DFT results

Calculations on Ti2Co3Al2 (space group #160) with PBEsol+DMFT yield a maximum long-time d-shell magnetic moment in the paramagnetic phase of 0.453 μ_B, a maximum short-time (τ = 0) d-shell moment of 1.655 μ_B and a quasiparticle mass renormalization of 1.570.
With r2SCAN+rVV10, we obtain for C24H26N8 (space group #2) an electron occupation of the 2p subshell per carbon atom of 2.7, a VBM-referenced center of mass of the occupied C 2p partial DOS of -5.05 eV, an electron occupation of the 1s subshell per hydrogen atom of 0.7, a VBM-referenced center of mass of the occupied H 1s partial DOS of -5.22 eV, an electron occupation of the 2p subshell per nitrogen atom of 3.3 and a VBM-referenced center of mass of the occupied N 2p partial DOS of -3.82 eV.
Calculations on Hf4ZrIn (space group #12) with r²SCAN yield a ρλ figure of merit along the worst transport axis of 16.7 ×10⁻¹⁶ Ω m².
With r²SCAN, we obtain for Pd3O8 (space group #148) (fixed Ni3O8 cell) an average nearest-neighbor distance of 1.637 angstrom and a mean distance d_avg of the 6 nearest atoms from the Pd site of 1.993 angstrom.